{"compound": "PbLa2S4", "space_group": "I-42d", "system": "(112) surface", "method": "r²SCAN", "surface energy [J/m²]": 0.6}
{"compound": "CsF₅Te", "space_group": "Pnma, no. 62", "method": "r²SCAN shifted to the HSE06 gap", "refractive index at long wavelengths": 1.53, "electronic permittivity": 2.35, "refractive index at 589 nm": 1.55, "birefringence at long wavelengths": 0.072, "birefringence at 589 nm": 0.076, "Abbe number": 51}
{"compound": "CdCs₂O₂", "space_group": "I4/mmm, no. 139", "method": "PET-OMat-S (machine-learned potential)", "elastic constant C44 [GPa]": 7.90, "Poisson's ratio (Hill average)": 0.313, "longitudinal speed of sound in a polycrystal [km/s]": 2.609, "transverse speed of sound in a polycrystal [km/s]": 1.362, "elastic Debye temperature [K]": 145.7}
{"compound": "CHfNbS", "space_group": "P6₃mc, no. 186", "method": "RPA@r²SCAN", "energy relative to the P-6m2 order [meV/atom]": 3.768}
{"compound": "AgO₆TaW", "space_group": "R3, no. 146", "method": "HSE06", "computed band gap [eV]": 3.1}
{"compound": "O₆Ti₂W", "space_group": "C2, no. 5", "method": "PBEsol", "volume [Å³ per atom]": 21}
{"compound": "C₁₀H₈Br₂CdN₂", "space_group": "Pban, no. 50", "method": "r²SCAN+rVV10", "bulk over shear modulus": 3.55, "longitudinal sound speed [km/s]": 3.42, "transverse sound speed [km/s]": 1.55, "mean sound speed [km/s]": 1.75, "Debye temperature [K]": 225, "minimum lattice thermal conductivity [W/(m K)]": 0.68}
{"compound": "Y12AlSn3", "space_group": "P4/mmm", "system": "+1.12% shear strain between [110] and [001]", "method": "r²SCAN", "mean distance to the nearest neighbour [Å]": 3.387, "shortest distance from Y to its first shell of neighbours [Å]": 3.360, "longest distance from Y to its first shell of neighbours [Å]": 3.445}
{"compound": "Al₂C₂Sr", "space_group": "P3̄m1, no. 164", "method": "PBEsol", "hole mass (harmonic mean over directions) [m_e]": 0.448, "shear modulus (Hill average) [GPa]": 104.7, "Young's modulus (Hill average) [GPa]": 243.9, "elastic constant C11 [GPa]": 269.3, "elastic constant C12 [GPa]": 51.39}
{"compound": "MgO₃Sn₂", "space_group": "C2/m, no. 12", "system": "(001) biaxial strain, ε = -2%", "method": "LDA", "electron effective mass [electron masses]": 0.64}
{"compound": "CuFeLaMgO₆", "space_group": "Pc, no. 7", "method": "r²SCAN+U", "mean Bader basin volume (La) [Å³]": 16.9, "mean Bader basin volume (Cu) [Å³]": 8.6, "mean Bader basin volume (Mg) [Å³]": 5.2, "mean Bader basin volume (Fe) [Å³]": 6.8, "mean Bader basin volume (O) [Å³]": 12.3}
{"compound": "Ag₂CaCl₈Pu", "space_group": "P2/m, no. 10", "method": "r²SCAN+U", "formation energy [eV per atom]": -1.7}